Within SevenNet-l3i5 (machine-learned potential), MgAg5 [P-62m] is found to have a volume of the unit cell (6 atoms) of 108.5 Å³.
Within r2SCAN+rVV10, Ga4SbAs3 [Pmc2_1] is found to have a volume of the unit cell of 764.2 Å³ and a number of formula units Z of 4.
Within r²SCAN, GaO (gallium monoxide) [Imm2] is found to have a volume of the unit cell of 122.3 Å³, a number of atoms in the cell of 8 and a volume per atom of 15.29 Å³.
Within GGA-PBEsol, Zn3AsPO8 [P1] is found to have a volume of the unit cell of 152.1 Å³ and a number of atoms in the cell of 13.